DFT results

| formula | space group | system | functional | remark | result |
|---|---|---|---|---|---|
| magnesium orthosilicate (Mg2SiO4) | #36 | Si self-interstitial (Si_i) | HSE06 | further charges may be stable | transition level above valence band (+4/+2) 2.72 eV; transition level below conduction band (+4/+2) 4.03 eV; transition level above valence band (+2/0) 4.77 eV; transition level below conduction band (+2/0) 1.97 eV |
| LaAg2 | Cmcm | - | r²SCAN | - | formation energy -0.23 eV/atom |